Calculated properties

[r2SCAN+rVV10] In₂Ca₅As₆ (Pbam): cell volume = 650.5 Å³, number of formula units Z = 2, volume per atom = 25.02 Å³
[DFT (r2SCAN)] BaCe2ZrN4 (Cmmm): unit cell volume (Z = 2) = 257.9 Å³
[r2SCAN+D3(BJ)-ATM] In₂Te₅ (C2/m): unit cell volume (14 atoms) = 491.8 Å³
[DFT-PBEsol] Cu₂Au₃Pd₃ (Immm): conventional cell volume = 234.1 Å³, number of atoms in the cell = 16, volume per atom = 14.63 Å³